La2GeH2 (P-3m1), temperature: 300; Boltzmann equation in r²SCAN; r2SCAN Boltzmann-equation mean phonon linewidth relative to frequency at 300 K: 3.34 %; wave-like tunneling fraction of the lattice thermal conductivity at 300 K from the Boltzmann transport equation with r2SCAN: 1.29 %
Cs3CuGeTe4 (P2_12_12_1), temperature: 300; Boltzmann equation in r²SCAN; r2SCAN Boltzmann-equation mean phonon linewidth relative to frequency at 300 K: 9.11 %
Sc3AuO (Imma), temperature: 300; Boltzmann equation in r²SCAN+rVV10; r2SCAN Boltzmann-equation mean phonon linewidth relative to frequency at 300 K: 1.37 %; wave-like tunneling fraction of the lattice thermal conductivity at 300 K from the Boltzmann transport equation with r2SCAN: 3.92 %